DFT-PBE gives TiNbV2N4 (space group P3m1) a cell volume V of 89.26 Å³, a number of formula units Z of 1 and a volume per atom of 11.16 Å³.

DFT-r2SCAN gives B27-TiB a cell volume V of 85.01 Å³ and a number of formula units Z of 4.

r2SCAN+rVV10 gives CsAg3TiSe4 (space group P-43m) a cell volume V (Z = 1) of 276.7 Å³ and a volume per atom of 30.74 Å³.

r2SCAN+U+rVV10 gives NaTl2VCl6 (space group C2/m) a cell volume V (Z = 2) of 538.8 Å³.